Calculated properties

Crystal	Space group	Theory	Result
CaGeS2	#6	MACE-MPA-0 (machine-learned potential)	lowest zone-center optical phonon frequency (negative if imaginary) 38.76 cm-1
Hf3Zr2Sn2	C2/m	r2SCAN	calculated band gap Eg 0.00 eV